Simulation summary

Q: What does PET-MAD-S 1.6 (machine-learned potential) give for Zr3Ga5 (space group Pmmm)?
A: The enthalpy of formation is -0.6 eV/atom.